Crystal  Space group  Functional  Remark  Total spin moment [μB per formula unit]
cubic Laves phase GdFe<sub>2</sub>  -  vdW-DF3-opt2  -  3.97
Sc<sub>3</sub>IrC<sub>4</sub>  Immm, No. 71  r2SCAN  -  0.00
SrSc17B36  R-3m  r2SCAN  -  0.00
half-Heusler MgCuSb  -  r2SCAN  -  0.00
CsKCr<sub>2</sub>Te<sub>4</sub>  R-3m, No. 166  r2SCAN  -  0.00
Li<sub>7</sub>Nb<sub>7</sub>O<sub>8</sub>S<sub>6</sub>  P3, No. 143  r2SCAN  -  0.00
LiNi<sub>3</sub>  Pm-3m, No. 221  TM  -  1.54
Au<sub>2</sub>CoSn  Fm-3m, No. 225  r2SCAN  not the ground state; doubtful  2.10
Ti<sub>3</sub>Zn  Pm-3m, No. 221  r2SCAN  -  0.00
TbNi2Ge2  I4/mmm  r2SCAN  4f moments left out  0.00
NaAlS<sub>2</sub>  I-4m2, No. 119  r2SCANh  -  0.00
SrLa2MnO6  P-1  r2SCAN+U  -  0.00
GeSiS  P-1, No. 2  r2SCAN+rVV10  -  0.00
CoMoTeO<sub>6</sub>  P2<sub>1</sub>2<sub>1</sub>2, No. 18  r2SCAN+U+rVV10  -  0.00
GaAlSb2  R3m  HSE06  -  0.00
EuAgSeF  P4/nmm, No. 129  HISS  -  7.0
CdZnPb<sub>2</sub>As<sub>4</sub>  I-4, No. 82  HSE06+D3  -  0.00
MgPdV<sub>2</sub>O<sub>6</sub>  P1, No. 1  r2SCAN  -  0.00
Ga3N2O2F11  C2/c  r2SCANh  -  0.00
Mg<sub>5</sub>In<sub>2</sub>  Ibam, No. 72  r2SCAN+rVV10  -  0.00
TiSnO<sub>3</sub>Te  R-3, No. 148  r2SCAN  -  0.00
SbTeBr  Pnma  r2SCAN+rVV10  -  0.00
Sr<sub>21</sub>B<sub>6</sub>N<sub>20</sub>  Pm, No. 6  r2SCAN  -  0.00
arsenic trioxide  P321, No. 150  r2SCAN+D4  -  0.00